Simulation summary

According to r2SCAN+rVV10, tetragonal Cs1 F2 Rb1 (P4/mmm) has a volume of the unit cell of 84.36 Å³, a number of formula units Z of 1 and a volume per atom of 21.09 Å³. At the HSE level, orthorhombic Ba1 Lu4 O8 Pb1 (Amm2) shows a volume of the unit cell (Z = 2) of 415.7 Å³. At the GGA-PBEsol level, rhombohedral Mg6 S5 Se1 (R3) shows a volume of the unit cell (hexagonal axes) of 830.6 Å³ and a number of formula units Z of 3. According to HSE, tetragonal Ag1 Cd1 Cs1 S2 (I4̄m2) has a volume of the unit cell (10 atoms) of 272.2 Å³. At the r²SCAN level, InGa2As3 (Cc) shows a volume of the unit cell of 588.5 Å³, a number of formula units Z of 4 and a volume per atom of 24.52 Å³. At the r²SCAN level, cubic In1 Nb1 Ru2 (Fm3̄m) shows a volume of the unit cell (16 atoms) of 254.9 Å³. According to SevenNet-l3i5 (machine-learned potential), monoclinic Cr1 Mn6 Mo2 Si3 (C2/m) has a volume of the unit cell of 285.0 Å³ and a number of formula units Z of 2. According to LDA+U, Li2PbTiO4 (I-4m2) has a volume of the unit cell (16 atoms) of 195.8 Å³. At the GGA-PBE level, strontiofluorite (strontium fluoride) shows a volume of the unit cell of 200.9 Å³, a number of atoms in the cell of 12 and a volume per atom of 16.74 Å³. At the GGA-PBEsol level, trigonal Te (P3121) shows a volume of the unit cell of 99.30 Å³ and a number of atoms in the cell of 3. At the PBE0-1/3 level, rhombohedral Hf1 Hg1 N2 (R3̄m) shows a volume of the unit cell (hexagonal axes, 12 atoms) of 177.6 Å³. At the r²SCAN level, orthorhombic Cu4 Ge4 Sc1 Y2 (Immm) shows a volume of the unit cell of 372.5 Å³ and a number of formula units Z of 2. At the r²SCAN level, cubic Cu2 Ge1 (Fm3̄m) shows a volume of the unit cell (12 atoms) of 177.5 Å³. According to GGA-PBEsol, marcasite FeS2 (Pnnm) has a volume of the unit cell of 78.07 Å³ and a number of formula units Z of 2. At the r2SCAN+rVV10 level, triclinic Cu6 Ni1 (P1̄) shows a volume of the unit cell (7 atoms) of 77.83 Å³ and a volume per atom of 11.12 Å³. According to GFN1-xTB (tight binding), LiAg7 (Fm-3m) has a volume of the unit cell of 589.2 Å³ and a number of formula units Z of 4. According to GGA-PBEsol, hcp iridium (P6₃/mmc) has a volume of the unit cell of 28.23 Å³, a number of atoms in the cell of 2 and a volume per atom of 14.11 Å³. At the vdW-DF-C09 level, Sn2ZrTiO6 (Pmm2) shows a volume of the unit cell of 134.8 Å³, a number of formula units Z of 1 and a volume per atom of 13.48 Å³. At the r2SCAN+rVV10 level, monoclinic Ge4 S1 Te3 (Pc) shows a volume of the unit cell of 417.1 Å³, a number of atoms in the cell of 16 and a volume per atom of 26.07 Å³. At the r2SCAN+rVV10 level, Pd5Au3 (Cmmm) shows a volume of the unit cell of 249.8 Å³ and a number of formula units Z of 2. According to MACE-MPA-0 (machine-learned potential), tetragonal Co1 Mn1 Si2 Zr1 (I4̄m2) has a volume of the unit cell (10 atoms) of 140.9 Å³. At the PET-OMAD-S (machine-learned potential) level, trigonal C2 Si1 Ti1 (P3m1) shows a volume of the unit cell (Z = 1) of 46.37 Å³. At the PET-OMat-S (machine-learned potential) level, orthorhombic silver aluminum sulfide (AgAlS₂) (Amm2) shows a volume of the unit cell (Z = 8) of 701.8 Å³ and a volume per atom of 21.93 Å³. According to GGA-PBEsol, BaCa (P4/nmm) has a volume of the unit cell of 195.6 Å³, a number of atoms in the cell of 4 and a volume per atom of 48.89 Å³. According to r²SCAN, orthorhombic Li3 Mg2 Nb1 O6 (Fddd) has a volume of the unit cell of 887.0 Å³ and a number of formula units Z of 8. According to MS2, cubic platinum (Pt) (Fm3̄m) has a volume of the unit cell of 59.72 Å³ and a number of atoms in the cell of 4. At the WC level, rhombohedral Sb1 Se1 Y2 (R3̄m) shows a volume of the unit cell (hexagonal axes, 12 atoms) of 310.6 Å³. According to r²SCAN, Ni5CoS8 (R-3m) has a volume of the unit cell (hexagonal axes, Z = 3) of 615.7 Å³. According to r2SCAN+rVV10, cubic cobalt(II) sulfide (CoS) (F4̄3m) has a volume of the unit cell of 139.2 Å³ and a number of formula units Z of 4. According to BEEF-vdW, tetragonal Ga2 Ge1 Ir4 Si1 Sr4 (I4mm) has a volume of the unit cell of 569.8 Å³, a number of formula units Z of 2 and a volume per atom of 23.74 Å³. At the r²SCAN level, monoclinic Ba1 Cd1 O5 Pu1 (C2/c) shows a volume of the unit cell (Z = 4) of 564.8 Å³. According to r²SCAN, KSmF4 (Pnma) has a volume of the unit cell (24 atoms) of 349.2 Å³.